Computed values

Hf3BN2 [Immm] by DFT (r2SCAN) → cell volume V (Z = 2) 148.1 Å³, volume per atom 12.34 Å³
HgZnTe₂ [P-4m2, No. 115] by Stillinger-Weber (force field) → cell volume V 123.7 Å³, number of formula units Z 1, volume per atom 30.92 Å³